Computed values

With r2SCAN meta-GGA, we obtain for CaLu4Si3 in No. 188 a net magnetic moment of 0.00 μB per formula unit.
Calculations on ZrCo2Ga5 in No. 139 with r2SCAN meta-GGA yield a net magnetic moment of 0.82 μB per formula unit.
Calculations on chalcopyrite BeSiN2 with r2SCAN meta-GGA yield a net magnetic moment of 0.00 μB per formula unit.
Calculations on ZnIn2Te4 in No. 121 with r2SCAN+rVV10 yield a net magnetic moment of 0.00 μB per formula unit.